Simulation summary

Q: What does r2SCAN meta-GGA give for TlCuCdTe2 [Pnma]?
A: The unit cell volume (Z = 4) is 565.8 Å³.